Simulation summary

NbIrTiAl (F-43m) was studied in PBEsol (remark: not the ground state), where its magnetic moment equals 2.08 μB per formula unit.
Sc5GeNb18S36 (P312) was studied in r²SCAN+rVV10, where its total spin moment equals 0.00 μB/formula unit.
Within r²SCAN+SOC, SrCr2C2 (I4/mmm) (remark: another spin order may be lower) is found to have a magnetic moment per formula unit of 3.96 μB.
YMo4Fe8 (I4/mmm) was studied in r2SCAN, where its total magnetic moment per formula unit equals 17.88 μB.
Within r2SCAN, RuOs3B4 (P-6m2) is found to have a total spin moment of 0.00 μB/formula unit.
Within r²SCAN+rVV10, Bi12ZnO20 (I23) (remark: the magnetic order is undecided) is found to have a net magnetic moment of 1.15 μB/formula unit.
Within r²SCAN+rVV10, TcCd11As24 (C222) (remark: the magnetic order is undecided) is found to have a net magnetic moment of 3.02 μB/formula unit.
Cd2SbI (P-4m2) was studied in r²SCAN+rVV10, where its net magnetic moment equals 0.00 μB per formula unit.
TiNb2B4C (R-3m) was studied in r2SCAN, where its magnetic moment equals 0.00 μB/formula unit.
Within r2SCAN, Pt2IrO6 (Pmn2_1) (remark: the magnetic order is undecided) is found to have a magnetic moment of 0.74 μB/formula unit.
Hf11Ge5O32 (P-4) was studied in r2SCAN, where its magnetic moment equals 0.00 μB per formula unit.
Within r2SCAN, FeNb2S6 (C2/m) (remark: other calculations of this phase find no net moment) is found to have a net magnetic moment of 2.46 μB per formula unit.
C15 NbCo2 was studied in rVV10, where its magnetic moment equals 0.00 μB/formula unit.
Within r2SCAN, TaMoS3 (P6_322) is found to have a total spin moment of 0.00 μB/formula unit.
NaOsCa2O6 (Fm-3m) was studied in r2SCAN (remark: another spin order may be lower), where its magnetic moment per formula unit equals 1.00 μB.
Within r2SCAN, Mg9Se8I2 (P-3m1) is found to have a magnetic moment of 0.00 μB per formula unit.